Simulation summary

melt-quenched amorphous Hf0.71Al0.29O1.59N0.177 was studied in r2SCAN+rVV10 (remark: a learned potential made the glass), where its glass-limit thermal conductivity at 300 K from Cahill's formula equals 1.0 W/mK, its high-T Cahill-Watson-Pohl minimum thermal conductivity equals 1.2 W/mK, its speed of sound (longitudinal) equals 5.34 km s⁻¹ and its transverse sound velocity equals 2.78 km s⁻¹. melt-quenched amorphous 29.9B2O3·40.3SiO2·29.9ZrO2 was studied in r2SCAN+rVV10 (remark: a learned potential made the glass), where its glass-limit thermal conductivity at 300 K from Cahill's formula equals 1.0 W/mK, its high-T Cahill-Watson-Pohl minimum thermal conductivity equals 1.1 W/mK, its speed of sound (longitudinal) equals 5.21 km s⁻¹ and its transverse sound velocity equals 3.01 km s⁻¹. Within r2SCAN+rVV10, melt-quenched amorphous Si54N46 (at.%, ρ = 2.782 g/cm³) (remark: a learned potential made the glass) is found to have a glass-limit thermal conductivity at 300 K from Cahill's formula of 1.5 W/mK, a high-T Cahill-Watson-Pohl minimum thermal conductivity of 2.1 W/mK, a speed of sound (longitudinal) of 9.49 km s⁻¹ and a transverse sound velocity of 5.58 km s⁻¹. melt-quenched amorphous (Al2O3)0.754(TiO2)0.246 was studied in r2SCAN+rVV10 (remark: a learned potential made the glass), where its glass-limit thermal conductivity at 300 K from Cahill's formula equals 1.4 W/mK, its high-T Cahill-Watson-Pohl minimum thermal conductivity equals 2.0 W/mK, its speed of sound (longitudinal) equals 8.13 km s⁻¹ and its transverse sound velocity equals 4.44 km s⁻¹. Within r2SCAN+rVV10, melt-quenched amorphous B73H27 (at.%, ρ = 2.136 g/cm³) (remark: a learned potential made the glass; the glass is under strong stress; the alloy has partly unmixed) is found to have a glass-limit thermal conductivity at 300 K from Cahill's formula of 2.0 W/mK, a high-T Cahill-Watson-Pohl minimum thermal conductivity of 4.1 W/mK, a speed of sound (longitudinal) of 11.7 km s⁻¹ and a transverse sound velocity of 6.83 km s⁻¹. Within r2SCAN+rVV10, melt-quenched amorphous Ge11Si11As30Te48 (remark: a learned potential made the glass; its conductivities tend to be high) is found to have a glass-limit thermal conductivity at 300 K from Cahill's formula of 0.27 W/mK, a high-T Cahill-Watson-Pohl minimum thermal conductivity of 0.27 W/mK, a speed of sound (longitudinal) of 2.34 km s⁻¹ and a transverse sound velocity of 1.27 km s⁻¹. melt-quenched amorphous Ge6Sb37Te57 was studied in r2SCAN+rVV10 (remark: a learned potential made the glass; its conductivities tend to be high), where its glass-limit thermal conductivity at 300 K from Cahill's formula equals 0.23 W/mK, its high-T Cahill-Watson-Pohl minimum thermal conductivity equals 0.24 W/mK, its speed of sound (longitudinal) equals 2.20 km s⁻¹ and its transverse sound velocity equals 1.18 km s⁻¹. amorphous Zr72Si28 oxide was studied in r2SCAN+rVV10 (remark: a learned potential made the glass), where its glass-limit thermal conductivity at 300 K from Cahill's formula equals 1.1 W/mK, its high-T Cahill-Watson-Pohl minimum thermal conductivity equals 1.3 W/mK, its speed of sound (longitudinal) equals 5.95 km s⁻¹ and its transverse sound velocity equals 3.22 km s⁻¹. melt-quenched amorphous Al0.76Si0.24O0.861N0.506 was studied in r2SCAN+rVV10 (remark: a learned potential made the glass), where its glass-limit thermal conductivity at 300 K from Cahill's formula equals 1.5 W/mK, its high-T Cahill-Watson-Pohl minimum thermal conductivity equals 2.1 W/mK, its speed of sound (longitudinal) equals 8.59 km s⁻¹ and its transverse sound velocity equals 4.87 km s⁻¹. Within r2SCAN+rVV10, melt-quenched amorphous Si42.86N57.14 (at.%) (remark: a learned potential made the glass) is found to have a glass-limit thermal conductivity at 300 K from Cahill's formula of 1.6 W/mK, a high-T Cahill-Watson-Pohl minimum thermal conductivity of 2.5 W/mK, a speed of sound (longitudinal) of 10.2 km s⁻¹ and a transverse sound velocity of 5.96 km s⁻¹. melt-quenched amorphous La0.36Si0.34Al0.3O1.32N0.233 was studied in r2SCAN+rVV10 (remark: a learned potential made the glass), where its glass-limit thermal conductivity at 300 K from Cahill's formula equals 0.94 W/mK, its high-T Cahill-Watson-Pohl minimum thermal conductivity equals 1.1 W/mK, its speed of sound (longitudinal) equals 5.53 km s⁻¹ and its transverse sound velocity equals 2.81 km s⁻¹. Within r2SCAN+rVV10, melt-quenched amorphous Ge49Sb18Se33 (remark: a learned potential made the glass; its conductivities tend to be high) is found to have a glass-limit thermal conductivity at 300 K from Cahill's formula of 0.39 W/mK, a high-T Cahill-Watson-Pohl minimum thermal conductivity of 0.40 W/mK, a speed of sound (longitudinal) of 3.07 km s⁻¹ and a transverse sound velocity of 1.72 km s⁻¹. Within r2SCAN+rVV10, melt-quenched amorphous 25.8La2O3·50.3SiO2·23.9ZrO2 (remark: a learned potential made the glass) is found to have a glass-limit thermal conductivity at 300 K from Cahill's formula of 0.89 W/mK, a high-T Cahill-Watson-Pohl minimum thermal conductivity of 0.99 W/mK, a speed of sound (longitudinal) of 5.10 km s⁻¹ and a transverse sound velocity of 2.65 km s⁻¹. melt-quenched amorphous As29S71 was studied in r2SCAN+rVV10 (remark: a learned potential made the glass; its conductivities tend to be high), where its glass-limit thermal conductivity at 300 K from Cahill's formula equals 0.31 W/mK, its high-T Cahill-Watson-Pohl minimum thermal conductivity equals 0.31 W/mK, its speed of sound (longitudinal) equals 2.46 km s⁻¹ and its transverse sound velocity equals 1.28 km s⁻¹. Within r2SCAN+rVV10, melt-quenched amorphous Si30N38H32 (at.%, ρ = 2.522 g/cm³) (remark: a learned potential made the glass) is found to have a glass-limit thermal conductivity at 300 K from Cahill's formula of 1.6 W/mK, a high-T Cahill-Watson-Pohl minimum thermal conductivity of 2.3 W/mK, a speed of sound (longitudinal) of 8.40 km s⁻¹ and a transverse sound velocity of 4.75 km s⁻¹. Within r2SCAN+rVV10, amorphous Si61Al39 oxynitride with 26% N (remark: a learned potential made the glass) is found to have a glass-limit thermal conductivity at 300 K from Cahill's formula of 1.4 W/mK, a high-T Cahill-Watson-Pohl minimum thermal conductivity of 1.8 W/mK, a speed of sound (longitudinal) of 7.89 km s⁻¹ and a transverse sound velocity of 4.49 km s⁻¹.